Simulation summary

With a learned potential, we obtain for a-SiO2-Al2O3 (molar ratio 78.8:21.2) a mass per unit volume of 2.350 g/cm3, an atomic number density of 70.275 atoms/nm³ and a ⟨CN_cation⟩ of 4.069. With r2SCAN+U+rVV10, we obtain for CdMn2WO6 [R3] a theoretical density of 7.10 g/cm3 and a decomposition energy (negative if stable) of 26 meV/atom. Calculations on TiV2BC2 [Cmcm] with r2SCAN meta-GGA yield a theoretical density of 5.42 g/cm3, an E_coh per atom of 6.68 eV atom⁻¹ and a DOS(EF) of 0.648 per eV per atom. Calculations on RbNbSe2 [P6_3/mmc] with r2SCAN+rVV10 yield a theoretical density of 5.88 g/cm3, a decomposition energy (negative if stable) of 63 meV/atom and an E_coh per atom of 4.39 eV atom⁻¹. Calculations on a random alloy of Ce0.5La0.5Fe2P2 [I4/mmm] with r2SCAN meta-GGA yield a theoretical density of 6.24 g/cm3. With r2SCAN meta-GGA, we obtain for TiNbIn [I4mm] a theoretical density of 7.527 g/cm3, an average nearest-neighbor distance ⟨dNN⟩ of 2.855 Å, a unit-cell parameter a of 3.437 Å, a lattice parameter c of 9.548 Å and a mean distance between the titanium site and the 14 closest atoms of 3.089 Å. With a learned potential, we obtain for a-Sr0.48Si0.47Ti0.05O0.98N0.36 a mass per unit volume of 3.692 g/cm3, an atomic number density of 66.382 atoms/nm³ and a ⟨CN_cation⟩ of 5.373. Calculations on SrCa2MgAu4 [R-3m] with r2SCAN meta-GGA yield a theoretical density of 8.62 g/cm3. Calculations on Ce3In5 [Cmcm] with r2SCAN meta-GGA yield a theoretical density of 7.27 g/cm3. Calculations on a-Se50Ge34Te16 with r2SCAN+rVV10 (remark: a learned potential made the glass) yield a mass per unit volume of 4.55 g/cm3. Calculations on CoRuSi2 [P2_1] with r2SCAN meta-GGA yield a theoretical density of 7.47 g/cm3, a decomposition energy (negative if stable) of 15 meV/atom and an E_coh per atom of 5.64 eV atom⁻¹. Calculations on Ag4HF3 [Pm-3m] with r2SCAN meta-GGA yield a theoretical density of 7.161 g/cm3, an average nearest-neighbor distance ⟨dNN⟩ of 2.421 Å, a unit-cell parameter a of 4.842 Å and a mean distance between the silver site and the 6 closest atoms of 2.421 Å. With r2SCAN meta-GGA, we obtain for MnP-type nickel germanide a theoretical density of 8.20 g/cm3, a decomposition energy (negative if stable) of -38 meV/atom, an E_coh per atom of 4.53 eV atom⁻¹ and a DOS(EF) of 0.29 per eV per atom. Calculations on ZnBe3Te4 [P-43m] with r2SCAN meta-GGA yield a theoretical density of 5.19 g/cm3, a decomposition energy (negative if stable) of 17 meV/atom and an E_coh per atom of 3.22 eV atom⁻¹. Experiment gives MnAlGe (P4/nmm) a density of 5.65 g/cm³ (tetragonal). With r2SCAN meta-GGA, we obtain for Cu2Sb-type manganese aluminum germanide [P4/nmm] a theoretical density of 5.76 g/cm3, a decomposition energy (negative if stable) of 20 meV/atom, an E_coh per atom of 3.76 eV atom⁻¹ and a DOS(EF) of 0.31 per eV per atom. Calculations on LiZrRhSn [F-43m] (-0.75% biaxial strain in the (001) plane) with r2SCAN meta-GGA yield a theoretical density of 8.001 g/cm3, an average nearest-neighbor distance ⟨dNN⟩ of 2.783 Å, a shortest center-to-vertex distance in the Sn coordination polyhedron of 2.783 Å, a largest Sn–ligand distance in the first coordination shell of 2.783 Å and a strain component in the direction normal to (001) of 0.810 %. Calculations on MgTiRuIr [F-43m] with r2SCAN meta-GGA yield a theoretical density of 10.43 g/cm3, an average nearest-neighbor distance ⟨dNN⟩ of 2.664 Å, a unit-cell parameter a of 6.152 Å and a mean distance between the titanium site and the 8 closest atoms of 2.664 Å. With r2SCAN meta-GGA, we obtain for Hf4NiSi [P4/mcc] a theoretical density of 12.16 g/cm3, a decomposition energy (negative if stable) of 40 meV/atom, an E_coh per atom of 6.32 eV atom⁻¹ and a DOS(EF) of 0.73 per eV per atom. Calculations on FeZn15 [P-6m2] with r2SCAN meta-GGA yield a theoretical density of 7.77 g/cm3. With r2SCAN+rVV10, we obtain for (NO)(PF6) [P213] a theoretical density of 2.67 g/cm3, a decomposition energy (negative if stable) of 10 meV/atom and an E_coh per atom of 3.96 eV atom⁻¹. With r2SCAN meta-GGA, we obtain for Ta48MnSi15 [P1] a theoretical density of 14.12 g/cm3, a decomposition energy (negative if stable) of 50 meV/atom and an E_coh per atom of 7.52 eV atom⁻¹. Calculations on gamma′-TiCo3 with r2SCAN meta-GGA yield a theoretical density of 8.09 g/cm3, an E_coh per atom of 4.85 eV atom⁻¹ and a DOS(EF) of 0.84 per eV per atom. Experimentally, MgS (Fm-3m) has a density of 2.7 g/cm³ and a cohesive energy of 185 kcal/mol (298 K). With r2SCAN meta-GGA, we obtain for magnesium sulphide [P6_3/mmc] a theoretical density of 2.65 g/cm3, a decomposition energy (negative if stable) of 15 meV/atom and an E_coh per atom of 3.99 eV atom⁻¹. With r2SCAN+rVV10, we obtain for RbBiBr4 [C2/c] a theoretical density of 4.32 g/cm3. With r2SCAN meta-GGA, we obtain for Sc3VB8 [P6/mmm] a theoretical density of 4.01 g/cm3, a decomposition energy (negative if stable) of 12 meV/atom, an E_coh per atom of 6.40 eV atom⁻¹ and a DOS(EF) of 0.20 per eV per atom. With r2SCAN meta-GGA, we obtain for Ti3Co4Zn [R-3m] a theoretical density of 7.28 g/cm3, a decomposition energy (negative if stable) of -14 meV/atom, an E_coh per atom of 4.67 eV atom⁻¹ and a DOS(EF) of 0.33 per eV per atom. Calculations on Ta2TeS2 [P21/m] with r2SCAN meta-GGA yield a theoretical density of 8.83 g/cm3, a decomposition energy (negative if stable) of 45 meV/atom, an E_coh per atom of 5.72 eV atom⁻¹ and a DOS(EF) of 0.38 per eV per atom. Calculations on Ag3ScCl6 [R-3] with r2SCAN meta-GGA yield a theoretical density of 4.08 g/cm3, a decomposition energy (negative if stable) of 14 meV/atom and an E_coh per atom of 3.39 eV atom⁻¹. With r2SCAN+rVV10, we obtain for amorphous Sn60In20W20 oxide (remark: a learned potential made the glass) a mass per unit volume of 6.76 g/cm3. Calculations on ScMg2Ag [Fm-3m] with r2SCAN meta-GGA yield a theoretical density of 4.25 g/cm3, a decomposition energy (negative if stable) of 79 meV/atom, an E_coh per atom of 2.65 eV atom⁻¹ and a DOS(EF) of 0.40 per eV per atom. Calculations on NiCu3 [R-3m] with r2SCAN meta-GGA (remark: elastically unstable) yield a theoretical density of 9.27 g/cm3. Calculations on a-Al0.7Si0.3O1.26N0.26 with r2SCAN+rVV10 (remark: a learned potential made the glass) yield a density (d) of 2.972 g/cm3, a Young's modulus of 145.296 GPa, a ⟨CN_cation⟩ of 4.350, a mean bond length of 1.781 Å and an energy of formation from the elements of -2.752 eV atom⁻¹.